Computed values

compound; symmetry; system; theory; theoretical Eg [eV]
LiYS2; R-3m; -; r2SCAN+rVV10; 2.3
C14H30N2O14; P-1; -; DFT-HSE06; 6.2
Nb3I7Cl; P3m1; -; DFT-HSE06; 1.0
Y4PdAu2Zn; R-3m; +2% uniaxial strain along [11-20], other dimensions held; HISS; 0.0